We ran r²SCAN on strontium zinc tin sulfide (Sr₂ZnSnS₅) [Cmc2₁] and found that its Bader partial charge averaged over Sr sites is 1.55 e, its Bader partial charge averaged over Zn sites is 0.92 e, its Bader partial charge averaged over Sn sites is 1.67 e and its Bader partial charge averaged over S sites is -1.14 e.
When Sr₅Zn₂Sn₅ intermetallic [C2/m] is calculated with r²SCAN, the Bader partial charge averaged over Sr sites is 1.37 e, the Bader partial charge averaged over Zn sites is -0.34 e and the Bader partial charge averaged over Sn sites is -1.23 e.
When U [Cmcm] is calculated with r²SCAN, the Bader partial charge averaged over U sites is 0.00 e.
When AmIBr [Pnma] is calculated with r2SCAN+rVV10, the Bader partial charge averaged over Am sites is 1.45 e, the Bader partial charge averaged over I sites is -0.70 e and the Bader partial charge averaged over Br sites is -0.75 e.